DFT results

r2SCAN+rVV10 predicts that BaTe (100) (Fm3̄m) on a ZrSe₃ (001) (P2₁/m) substrate has a work per unit area to separate the interface into two free surfaces of 0.320 J m-2, a closest atomic contact across the interface of 3.54 angstrom and an interface dipole Δ of -0.203 eV.
r2SCAN+U gives CaMnGe₂O₇ (C2) a saturation magnetisation μ_0M_s of 0.27 T.
r2SCAN meta-GGA predicts that tetragonal scheelite BiVO₄ has a Pugh's ratio B/G of 2.98, a longitudinal sound velocity vL of 5.35 km s⁻¹, a transverse elastic wave velocity vt of 2.58 km s⁻¹, a Debye velocity of 2.90 km s⁻¹, a Debye temperature (ΘD) of 370 K and a minimum lattice thermal conductivity of 1.1 W/(m K).
r2SCAN meta-GGA predicts that SrCuH3 (Cmc21) (at 5 GPa) has a V/N of 11.2 Å³ per atom.
HSE06 hybrid DFT predicts that scandium hafnium nitride (Sc₂HfN) (Immm) has a calculated bandgap of 0.00 eV.
r2SCAN+rVV10 predicts that Ag₂ZnGeTe₄ (I4̄2m) has a volume-specific absorption cross-section σ_abs/V of a small sphere in H₂O (400–700 nm) of 6.9 μm²/μm³ and a volume-specific absorption cross-section σ_abs/V of a small sphere in H₂O (700–1350 nm) of 3.7 μm²/μm³.
r2SCAN+U gives zinc manganese iron oxide (ZnMnFe₄O₈) (F4̄3m) a modulus of elasticity in shear of 70 GPa and an elastic modulus (E) of 185 GPa.
r2SCAN meta-GGA predicts that FeRu4Zn2Ge (P4/mmm) has an electric field gradient (EFG) Vzz at germanium nuclei of 0.16 ×10²¹ V/m², an EFG asymmetry parameter η at the Ge site of 0.76, a magnitude of e²qQ/h at the Ge site of 0.766 MHz and a maximum germanium nuclear quadrupole resonance (NQR) frequency of 0.121 MHz.